Simulation summary

We ran r2SCAN+rVV10 on orthorhombic ordered Mg0.5Zn0.5Te (Pmn2_1) and found that its Mg-site Vzz is -0.25 ×10²¹ V/m², its electric field gradient asymmetry η at the magnesium nucleus is 0.43, its magnitude of CQ(Mg) is 1.20 MHz, its highest-frequency Mg NQR line is 0.349 MHz, its Zn-site Vzz is 0.32 ×10²¹ V/m² and its electric field gradient asymmetry η at the zinc nucleus is 0.71.